Calculated properties

r²SCAN predicts that Ag2MgGeS4 in I-4 has a volume per atom of 22.4 Å³ per atom. r²SCAN gives Ru4GaAl3 in Pmmm a reflectivity at 450 nm of 36 %, a reflectivity at 550 nm of 22 %, a reflectivity at 633 nm of 59 % and a reflectivity at 650 nm of 68 %. r²SCAN predicts that Sr2CaSn9 in P4/mmm has a L* of 93, a color coordinate a* of -1, a color parameter b* of 2 and a C* of 3. r2SCAN with spin–orbit coupling gives holes in LiBaP in P63/mmc a S (900 K, doping 1e+18 cm⁻³) of 672 μV/K, a S (900 K, doping 1e+19 cm⁻³) of 479 μV/K, a S (900 K, doping 1e+20 cm⁻³) of 290 μV/K and a S (900 K, doping 1e+21 cm⁻³) of 142 μV/K. r²SCAN gives Ti2Bi in I4/mmm an occupation n_3d per Ti atom of 3.0, a titanium 3d band centre (filled states only, Fermi level at zero) of -1.47 eV, an occupation n_6s per Bi atom of 1.6, a bismuth 6s band centre (filled states only, Fermi level at zero) of -11.98 eV, an occupation n_6p per Bi atom of 3.7 and a bismuth 6p band centre (filled states only, Fermi level at zero) of -3.87 eV. r²SCAN predicts that SrCoAs2 in Cmcm has a largest sphere-integrated spin magnetic moment of 0.93 μ_B. r²SCAN predicts that Cu6Zn6In in Immm has an occupation n_5p per In atom of 3.2 and an indium 5p band centre (filled states only, Fermi level at zero) of -3.57 eV. r²SCAN predicts that CaAg2In in Fm-3m (4.5 GPa) has a lowest zone-centre optic mode frequency (negative when imaginary) of 81.18 1/cm. r²SCAN predicts that TiNbMo in P3m1 (remark: metallic, and in good metals electrons carry most of the heat) has a Wiedemann–Franz electronic thermal conductivity at 300 K of 25 W m-1 K-1, a K/G of 3.80, a P-wave velocity V_P of 5.54 km s⁻¹, a transverse elastic wave velocity v_t of 2.45 km s⁻¹, a mean acoustic wave velocity of 2.76 km s⁻¹, a Debye temperature of 322 K and a κ_min of 0.89 W m-1 K-1. HSE06 predicts that Y4Al2O9 in P21/c has a computed minimum direct band gap of 6.22 eV and a computed band gap including spin-orbit coupling of 6.13 eV. derived from the RPA on the spins' coupling (on r2SCAN+U's orbitals) predicts that KFeO2 in P212121 has a RPA energy of the ferromagnetic state relative to the most stable antiparallel order of 311 meV per magnetic atom. r2SCAN+rVV10 gives PaSe2BrCl in P-1 a mean energy of the filled bromine 4p states measured from the valence band edge of -4.09 eV, an occupation n_3p per Cl atom of 5.2 and a mean energy of the filled chlorine 3p states measured from the valence band edge of -4.90 eV. GGA-PBEsol predicts that Cr2N in P-31m has a spin moment of chromium of 0.00 μ_B. r²SCAN gives NaVOF4 in P21/c an E_hull of 0.0 meV per atom, a cohesive energy per atom of 4.72 eV per atom and a theoretical density of 2.98 g/cm^3. r2SCAN+rVV10 predicts that β-HfNBr in R-3m has a K/G of 2.13, a P-wave velocity V_P of 3.38 km s⁻¹, a transverse elastic wave velocity v_t of 1.82 km s⁻¹, a mean acoustic wave velocity of 2.03 km s⁻¹, a Debye temperature of 229 K and a κ_min of 0.56 W m-1 K-1. HSE06 predicts that F on O's site in amorphous LaAlO3 (remark: this method failed its lab check; a learned potential made the glass; the carrier often lies away from the defect) has a standard deviation over sites of the +1/0 transition level above the valence band edge of 0.12 eV, a standard deviation over sites of the 0/-1 transition level above the valence band edge of 0.32 eV and a standard deviation over sites of the +1/-1 transition level above the valence band edge of 0.19 eV.